Simulation summary

Compound; Symmetry; Functional; Calculated bandgap [eV]
cubic Li4AgCu3F12; Im-3, no. 204; HSE06; 0.00